Simulation summary

cubic sodium tetraselenophosphate, free holes by r2SCAN + spin-orbit coupling -> Seebeck coefficient at 600 K and a carrier concentration of 1e+18 cm⁻³ 642 μV K⁻¹, Seebeck coefficient at 600 K and a carrier concentration of 1e+19 cm⁻³ 444 μV K⁻¹, Seebeck coefficient at 600 K and a carrier concentration of 1e+20 cm⁻³ 253 μV K⁻¹, Seebeck coefficient at 600 K and a carrier concentration of 1e+21 cm⁻³ 105 μV K⁻¹
orthorhombic TlSCN (thallium thiocyanate) [Pbcm] by HSE06 -> calculated smallest valence-to-conduction band separation at the same k-point 3.06 eV, calculated band gap with SOC 2.44 eV, calculated E$_g$^dir (with SOC) 2.82 eV
triclinic Mn$_5$MgO$_9$F [P1] by r2SCAN+U -> ΔE$_{hull}$ 92 meV/atom, mass density 4.13 g cm⁻³
cubic Sn$_2$K$_2$O$_3$ by r²SCAN -> enthalpy of formation -1.59 eV/atom
orthorhombic SnO (tin monoxide) [Pmn2$_1$] by TASK -> hole effective mass (harmonic mean over directions) 0.736 m_e
monoclinic ReMoTaSe$_6$ [Cm], nanosheet, 1 layer by r2SCAN+D3(BJ) -> cleavage energy 0.45 J m⁻²
apatite-type La$_3$Ba$_2$Si$_3$O$_{12}$F by r²SCAN -> u$_{rms}$,∥c(Ba, 298 K) 0.070 Å, rms displacement of Ba perpendicular to c at 298 K 0.092 Å, u$_{rms}$,∥c(La, 298 K) 0.075 Å, rms displacement of La perpendicular to c at 298 K 0.072 Å, u$_{rms}$,∥c(Si, 298 K) 0.070 Å, rms displacement of Si perpendicular to c at 298 K 0.068 Å
orthorhombic Rh$_3$Ge$_2$ [Cmcm] by r²SCAN -> reflectance at a wavelength of 450 nm 49 %, reflectance at a wavelength of 550 nm 52 %, reflectance at a wavelength of 633 nm 52 %, reflectance at a wavelength of 650 nm 52 %
CsSiO6I [P312, No. 149] by PBEsol -> lowest zone-center optical phonon frequency (negative if imaginary) 54.53 cm-1, relative permittivity ε$_r$ (electronic contribution, averaged over directions) 3.157, static refractive index n(0) averaged over directions 1.777, signed birefringence (n$_ε$ − n$_ω$) -0.221
monoclinic In$_5$RbS$_8$ [C2/m], Rb self-interstitial by HSE06 -> (+/0) charge transition level above the VBM 2.33 eV, (+/0) charge transition level below the CBM 0.00 eV
triclinic MnRbSeCl$_6$ [P1] by r2SCAN+U+rVV10 -> effective mass of holes in a direction inclined at 3° to [011] 1.7 m_e, effective mass of holes in a direction inclined at 4° to [01−1] 18 m_e, hole eff. mass (3° from bc-plane normal) 43 m_e
tetragonal AgK$_2$CsO$_2$ [I4/mmm] by r2SCAN+rVV10 -> main component V$_{zz}$ of the EFG tensor at Cs -19.5 ×10²¹ V/m², asymmetry parameter of the electric field gradient at Cs 0.00, Cs NQCC (absolute value) 1.61 MHz, maximum cesium nuclear quadrupole resonance (NQR) frequency 0.346 MHz, main component V$_{zz}$ of the EFG tensor at K 7.07 ×10²¹ V/m², asymmetry parameter of the electric field gradient at K 0.00